Computed values

Calculations on the V<sub>B</sub> defect in Sr<sub>6</sub>CaHf(BO<sub>3</sub>)<sub>6</sub> in R-3 with r2SCAN with HSE06 band edges (remark: further charges may be stable) yield a unpaired electrons (charge +2) of 1, a unpaired electrons (charge +1) of 0.00, a unpaired electrons (charge 0) of 1, a unpaired electrons (charge -1) of 0.00 and a unpaired electrons (charge -3) of 0.00.
With r2SCAN with HSE06 band edges, we obtain for the V<sub>Rh</sub> defect in half-Heusler ZrRhSb a unpaired electrons (charge +1) of 0.00, a unpaired electrons (charge 0) of 1, a unpaired electrons (charge -1) of 2, a unpaired electrons (charge -2) of 1 and a unpaired electrons (charge -3) of 0.00.
With r2SCAN+rVV10 with HSE06 band edges, we obtain for the P<sub>S</sub> defect in silicon disulfide in P2<sub>1</sub>/c (Wyckoff 4e, x = 0.25, y = 0.14, z = 0.49) a unpaired electrons (charge +1) of 0.00, a unpaired electrons (charge 0) of 1 and a unpaired electrons (charge -1) of 0.00.
With r2SCAN+rVV10 with HSE06 band edges, we obtain for the Eu<sub>Na</sub> defect in K<sub>6</sub>Na<sub>3</sub>GaSb<sub>4</sub> in P6<sub>3</sub>/mmc a unpaired electrons (charge +1) of 7 and a unpaired electrons (charge 0) of 8.
With r2SCAN+rVV10 with HSE06 band edges, we obtain for S on Si's site in Tl2SiS3 in P-1 a unpaired electrons (charge 0) of 0.00, a unpaired electrons (charge -1) of 1, a unpaired electrons (charge -2) of 0.00 and a unpaired electrons (charge -4) of 0.00.
Calculations on Ca vacancy in Ca2Al2Sn2O9 in Pbcn with r2SCAN with HSE06 band edges yield a unpaired electrons (charge -1) of 1 and a unpaired electrons (charge -2) of 0.00.
Calculations on the Ni<sub>Mg</sub> defect in MgZnSe<sub>2</sub> in Pna2<sub>1</sub> with r2SCAN+rVV10 with HSE06 band edges (remark: further charges may be stable) yield a unpaired electrons (charge +1) of 3, a unpaired electrons (charge 0) of 2 and a unpaired electrons (charge -1) of 1.
With r2SCAN+rVV10 with HSE06 band edges, we obtain for the V<sub>Zn</sub> defect in Cd<sub>3</sub>ZnSe<sub>4</sub> in P-43m a unpaired electrons (charge +2) of 0.00, a unpaired electrons (charge -1) of 1 and a unpaired electrons (charge -2) of 0.00.
With r2SCAN+rVV10 with HSE06 band edges, we obtain for Be vacancy in Cd3BeTe4 in P-43m (remark: further charges may be stable) a unpaired electrons (charge +2) of 0.00, a unpaired electrons (charge -1) of 1 and a unpaired electrons (charge -2) of 0.00.
Calculations on vanadium substituting for Ta in Ca<sub>4</sub>Ta<sub>2</sub>O<sub>9</sub> in P2<sub>1</sub>/c (Wyckoff 4e, x = 0.17, y = 0.51, z = 0.34) with r2SCAN with HSE06 band edges (remark: further charges may be stable) yield a unpaired electrons (charge 0) of 0.00, a unpaired electrons (charge -1) of 1, a unpaired electrons (charge -2) of 2 and a unpaired electrons (charge -3) of 3.
Calculations on the Sb<sub>Se</sub> defect in GeAsSe in Pnna with r2SCAN+rVV10 with HSE06 band edges yield a unpaired electrons (charge +1) of 0.00, a unpaired electrons (charge 0) of 1 and a unpaired electrons (charge -1) of 0.00.
Calculations on interstitial H in Sc(TeO3)F in Pnna with r2SCAN with HSE06 band edges yield a unpaired electrons (charge +1) of 0.00, a unpaired electrons (charge 0) of 1 and a unpaired electrons (charge -1) of 0.00.
With r2SCAN+rVV10 with HSE06 band edges, we obtain for N vacancy in Cd(CH4N2S)2(SCN)2·2H2O in P-1 (site 2i at 0.31 0.15 0.08) a unpaired electrons (charge +1) of 0.00, a unpaired electrons (charge 0) of 1, a unpaired electrons (charge -1) of 0.00, a unpaired electrons (charge -2) of 1 and a unpaired electrons (charge -3) of 0.00.
With r2SCAN with HSE06 band edges, we obtain for the F<sub>O</sub> defect in weberite calcium pyroantimonate (Wyck. 8h, x/a = 0, y/b = 0.09, z/c = 0.27) a unpaired electrons (charge +1) of 0.00, a unpaired electrons (charge 0) of 1 and a unpaired electrons (charge -1) of 0.00.
Calculations on Sn on Ga's site in Ga2Si2O7 in P21/c with r2SCAN with HSE06 band edges yield a unpaired electrons (charge +1) of 0.00, a unpaired electrons (charge 0) of 1 and a unpaired electrons (charge -1) of 0.00.
With r2SCAN with HSE06 band edges, we obtain for the Ba<sub>Cs</sub> defect in Cs<sub>3</sub>LiTi<sub>7</sub>O<sub>16</sub> in P1 (Wyckoff site 1a, x = 0.69, y = 0.32, z = 1.02) (remark: further charges may be stable) a unpaired electrons (charge +1) of 0.00 and a unpaired electrons (charge 0) of 1.
Calculations on Y vacancy in Y3TaO7 in C2221 (site 4a at -0.03 0 0) with r2SCAN with HSE06 band edges yield a unpaired electrons (charge +2) of 1, a unpaired electrons (charge 0) of 1, a unpaired electrons (charge -1) of 0.00, a unpaired electrons (charge -2) of 1 and a unpaired electrons (charge -3) of 0.00.
Calculations on the Mg<sub>i</sub> defect in m-hafnia with r2SCAN with HSE06 band edges (remark: further charges may be stable) yield a unpaired electrons (charge +2) of 0.00 and a unpaired electrons (charge +1) of 1.
Calculations on the V<sub>Mg</sub> defect in Ba<sub>2</sub>MgBi<sub>2</sub> in Cmc2<sub>1</sub> with r2SCAN+rVV10 with HSE06 band edges (remark: further charges may be stable) yield a unpaired electrons (charge -1) of 1 and a unpaired electrons (charge -2) of 0.00.
Calculations on the Se<sub>S</sub> defect in Mg<sub>2</sub>ZnSe<sub>2</sub>S in Cmc2<sub>1</sub> with r2SCAN with HSE06 band edges (remark: Its formation energy is below zero at every Fermi level, so either the crystal takes up this defect in bulk, or a competing phase that would limit it isn't listed) yield a unpaired electrons (charge +1) of 1 and a unpaired electrons (charge 0) of 0.00.
Calculations on the I<sub>Te</sub> defect in barium ditelluride in I4/mcm with r2SCAN+rVV10 with HSE06 band edges yield a unpaired electrons (charge +1) of 0.00, a unpaired electrons (charge 0) of 1 and a unpaired electrons (charge -1) of 0.00.
With r2SCAN with HSE06 band edges, we obtain for Zr vacancy in Ba2PtZrO6 in Fm-3m (remark: further charges may be stable) a unpaired electrons (charge -3) of 1 and a unpaired electrons (charge -4) of 0.00.
With r2SCAN with HSE06 band edges, we obtain for the V<sub>Rh</sub> defect in Sr<sub>6</sub>YRh(BO<sub>3</sub>)<sub>6</sub> in R-3 (remark: further charges may be stable) a unpaired electrons (charge +1) of 0.00, a unpaired electrons (charge -2) of 1 and a unpaired electrons (charge -3) of 0.00.
With r2SCAN+rVV10 with HSE06 band edges, we obtain for the V<sub>Se</sub> defect in TlCuThSe<sub>3</sub> in Cmcm (Wyckoff position 8f (0, 0.37, 0.57)) (remark: further charges may be stable) a unpaired electrons (charge +2) of 0.00, a unpaired electrons (charge +1) of 1 and a unpaired electrons (charge 0) of 0.00.